Computed values

According to r²SCAN, Ce2Ni3PtSi4 [P-4m2] has an E_hull of 2 meV per atom, an E_coh of 5.53 eV/atom, an electronic DOS g(EF) of 0.69 per eV per atom, a γ_bare of 16.4 mJ/(mol K²), a volumetric mass density of 8.05 g/cm³ and a ΔHf (incl. SOC) of -0.912 eV/atom.

According to PBEsol+DMFT, the tetragonal TiCrN (100) surface [P4/nmm, tetragonal] (film thickness 5.9 Å) has a Sommerfeld coefficient of 20.025 mJ/(mol K²).